DFT results

* KMgP (P4/nmm): DFT (r2SCAN) E_f -0.81 eV/atom
* cubic barium lead oxide (Pm-3m): LAK E_f -1.97 eV/atom
* Mn2ZnAs2 (P-3m1): HSEsol E_f -0.35 eV/atom
* ZrFe2Si2 (I4/mmm): DFT (r2SCAN) E_f -0.56 eV/atom
* Ni2RhPd (Pmmm): DFT (r2SCAN) E_f 0.03 eV/atom
* ScPaSe4 (R-3m): r2SCANh E_f -1.58 eV/atom
* RbYSe2 (P63/mmc), no spin: DFT (r2SCAN) E_f -2.03 eV/atom
* Ca8PdAg2 (Cm): DFT (r2SCAN) E_f -0.21 eV/atom
* ZrNiGa2 (I4mm): DFT (r2SCAN) E_f -0.63 eV/atom
* Re2B (Fddd): DFT-LDA E_f -0.20 eV/atom
* Cu3NiV4O14 (P1): hybrid DFT (HSE06) E_f -1.90 eV/atom
* Mg5Zn24 (I-43m): DFT (r2SCAN) E_f -0.06 eV/atom